## cubic spinel cadmium dichromium tetraoxide, at 300 K
r²SCAN+U results
κL: 21 W/(m K)
isotopically pure κph: 22 W/(m K)
lattice thermal conductivity at a grain size of 100 nm: 12 W/(m K)
lattice thermal diffusivity: 7.9 mm²/s
CV per unit volume: 2.68 MJ/(m³ K)
heat-capacity-weighted anharmonic linewidth-to-frequency ratio in percent: 0.67